## zinc-blende indium(III) antimonide (F-43m, cubic)
DFT-LDA results
cell volume: 267.7 Å³
number of formula units Z: 4

## MgZr2O5 (Cmcm, orthorhombic)
rigid-ion Morse (force field) results
cell volume: 442.0 Å³
number of atoms in the cell: 32

## GaAl2B2P2N3 (Cm, monoclinic)
DFT (r2SCAN) results
cell volume: 230.2 Å³
number of formula units Z: 2

## InGa3N4 (P-43m)
SevenNet-l3i5+D3(BJ) (machine-learned potential) results
cell volume: 100.1 Å³
number of atoms in the cell: 8

## InBAs2 (Cm, monoclinic)
DFT (PBEsol) results
cell volume (32 atoms): 651.8 Å³

## Cu2CdGeSTe3 (Cm, monoclinic)
BEEF-vdW results
cell volume (Z = 2): 444.2 Å³

## Pd6InSb (P-6m2, hexagonal)
DFT (r2SCAN) results
cell volume: 128.4 Å³
number of atoms in the cell: 8

## cubic SZO
DFT (r2SCAN) results
cell volume: 71.35 Å³
number of atoms in the cell: 5

## CaPt2Al2 (I4/mmm, tetragonal)
DFT (PBEsol) results
cell volume: 184.9 Å³
number of formula units Z: 2

## Ca9Y2O12 (P-3m1)
hybrid DFT (HSE06) results
cell volume (Z = 1): 332.6 Å³
volume per atom: 14.46 Å³

## Ti4TaRu5 (P4/mmm, tetragonal)
DFT (PBEsol) results
cell volume: 143.9 Å³
number of formula units Z: 1
volume per atom: 14.39 Å³

## CsRbKSb (F-43m, cubic)
DFT (r2SCAN) results
cell volume: 679.7 Å³
number of formula units Z: 4

## AgAlO2 (silver aluminum oxide) (Pna21, orthorhombic)
DFT (r2SCAN) results
cell volume (Z = 4): 203.7 Å³
volume per atom: 12.73 Å³

## YThMn4Ge4 (P4/mmm)
DFT (r2SCAN) results
cell volume: 184.7 Å³
number of atoms in the cell: 10
volume per atom: 18.47 Å³

## rutile magnesium fluoride (P42/mnm, tetragonal)
DFT-LDA results
cell volume: 63.94 Å³
number of formula units Z: 2

## In4GaP3Sb2 (R3m, rhombohedral)
BLYP+D3 results
cell volume (hexagonal axes): 897.1 Å³
number of formula units Z: 3

## Zr4I8Br3Cl (Cm, monoclinic)
r²SCAN+D3(BJ) results
cell volume: 1171 Å³
number of formula units Z: 2

## cubic PZO (Pm-3m, cubic)
SevenNet-l3i5 (machine-learned potential) results
cell volume (Z = 1): 74.61 Å³

## Sr2MgP2 (P21/c, monoclinic)
r²SCAN+rVV10 results
cell volume (Z = 4): 529.6 Å³
volume per atom: 26.48 Å³

## MgCoO2 (P4/mmm)
DFT-LDA results
remark: not the ground state; doubtful
cell volume: 34.87 Å³
number of formula units Z: 1
volume per atom: 8.718 Å³

## Bi3SbTe6 (Pm, monoclinic)
MACE-MPA-0+D3(BJ) (machine-learned potential) results
cell volume (Z = 1): 333.5 Å³
volume per atom: 33.35 Å³

## Cd2SnZnO4 (P4mm, tetragonal)
LDA+U results
cell volume: 109.8 Å³
number of formula units Z: 1

## LiNiMnO4 (P2/m)
r²SCAN+U results
cell volume: 68.11 Å³
number of formula units Z: 1

## Co3B2 (Cmc21, orthorhombic)
DFT (r2SCAN) results
cell volume (20 atoms): 168.2 Å³
volume per atom: 8.410 Å³

## tetragonal lithium manganate
DFT (r2SCAN) results
cell volume (28 atoms): 275.8 Å³

## Ba6PtCuAu2 (R3, rhombohedral)
DFT (r2SCAN) results
cell volume (hexagonal axes, 30 atoms): 1278 Å³
volume per atom: 42.59 Å³

## MgCd3Nb4Bi4 (Amm2, orthorhombic)
DFT (PBEsol) results
cell volume: 539.2 Å³
number of formula units Z: 2

## CsSmZnTe3 (Cmcm, orthorhombic)
hybrid DFT (HSE06) results
cell volume (24 atoms): 916.1 Å³

## RbAlBiH (P3m1, trigonal)
DFT (PBEsol) results
cell volume: 109.9 Å³
number of formula units Z: 1

## RbCd(CO3)F (P-6m2, hexagonal)
DFT (r2SCAN) results
cell volume (Z = 1): 102.1 Å³
volume per atom: 14.59 Å³

## CsSb(PO4)2 (R-3, rhombohedral)
DFT (r2SCAN) results
cell volume (hexagonal axes, Z = 3): 564.5 Å³

## Sr2CeO4 (Pbam)
PET-OMat-S (machine-learned potential) results
cell volume: 233.9 Å³
number of formula units Z: 2
volume per atom: 16.71 Å³